{"formula": "Zn₄AgPd₃La₂", "sg": "P4̄m2", "xc": "r2SCAN", "volume of the conventional unit cell [Å³]": 196.6, "number of atoms in the cell": 10}
{"formula": "Zn₃Cd₂S₂Se₃", "sg": "Imm2", "xc": "CHGNet 0.3.0+D3(BJ) (machine-learned potential)", "cell volume V (20 atoms) [Å³]": 469.6}
{"formula": "PdNi2Tl", "sg": "P4/mmm", "xc": "HSE03", "remark": "doubtful", "cell volume (4 atoms) [Å³]": 61.76}
{"formula": "PbSnS₄", "sg": "P2₁/c", "xc": "PBEsol", "volume of the unit cell (12 atoms) [Å³]": 310.6}
{"formula": "CuBO₂ delafossite", "xc": "r2SCAN+U", "unit cell volume (hexagonal axes, 12 atoms) [Å³]": 90.48, "volume per atom [Å³]": 7.540}
{"formula": "Sb", "sg": "I41/amd", "xc": "r2SCAN", "volume of the unit cell [Å³]": 116.4, "number of atoms in the cell": 4}
{"formula": "Sn₃Te₄", "sg": "R3̄m", "xc": "PBEsol", "unit cell volume (hexagonal axes) [Å³]": 645.5, "number of atoms in the cell": 21}
{"formula": "InHf₂Ge", "sg": "P4/mmm", "xc": "PET-OMat-S (machine-learned potential)", "unit cell volume (Z = 1) [Å³]": 80.77}
{"formula": "MoNbS₄", "sg": "Pmmn", "xc": "PBE+D3(BJ)", "conventional cell volume (12 atoms) [Å³]": 214.9, "volume per atom [Å³]": 17.91}
{"formula": "In₅Rh₂", "sg": "P6₃/mmc", "xc": "rev-vdW-DF2", "conventional cell volume [Å³]": 559.7, "number of atoms in the cell": 28, "volume per atom [Å³]": 19.99}
{"formula": "RhTaGe", "sg": "Pnma", "xc": "PBE", "cell volume [Å³]": 186.6, "number of atoms in the cell": 12}
{"formula": "IrSc₆Sb₂", "sg": "P6̄2m", "xc": "r2SCAN", "cell volume V (Z = 1) [Å³]": 201.7}
{"formula": "HgCd₂S₂Se", "sg": "P3m1", "xc": "SevenNet-0+D3(BJ) (machine-learned potential)", "unit-cell volume [Å³]": 320.4, "number of atoms in the cell": 12}
{"formula": "TiSeTe", "sg": "P3̄m1", "xc": "LDA", "unit cell volume (6 atoms) [Å³]": 141.7}
{"formula": "Ti₂SrRaO₆", "sg": "Cmc2₁", "xc": "r2SCAN", "conventional cell volume (Z = 4) [Å³]": 577.2}
{"formula": "TlFeO(CO3)", "sg": "Pnma", "xc": "r2SCAN+U", "volume of the conventional unit cell (Z = 4) [Å³]": 367.6, "volume per atom [Å³]": 13.13}
{"formula": "Au₄Pt₅", "sg": "I4/mmm", "xc": "r2SCAN+SOC", "conventional cell volume [Å³]": 290.8, "number of formula units Z": 2}
{"formula": "BiTl₂Sb", "sg": "Fm3̄m", "xc": "r2SCAN", "volume of the conventional unit cell (Z = 4) [Å³]": 479.2}
{"formula": "Sn₂Ni₃PdSi₂", "sg": "Pm", "xc": "PBEsol", "volume of the conventional unit cell (8 atoms) [Å³]": 120.3, "volume per atom [Å³]": 15.04}
{"formula": "In₂Ti₆C", "sg": "Fm3̄m", "xc": "MACE-MPA-0 (machine-learned potential)", "unit cell volume [Å³]": 592.5, "number of atoms in the cell": 36, "volume per atom [Å³]": 16.46}
{"formula": "Sc5HfAg4", "sg": "P4/mmm", "xc": "r2SCAN+rVV10", "unit cell volume (Z = 1) [Å³]": 203.1}
{"formula": "Zr₃O", "sg": "P6₃22", "xc": "r2SCAN+rVV10", "conventional cell volume (Z = 2) [Å³]": 142.6}
{"formula": "wurtzite CdSe", "sg": "P6₃mc", "xc": "PET-OMAD-S (machine-learned potential)", "cell volume V (4 atoms) [Å³]": 112.6}
{"formula": "Mo₃Hf₅O", "sg": "P4/mmm", "xc": "PBEsol", "cell volume [Å³]": 151.7, "number of formula units Z": 1}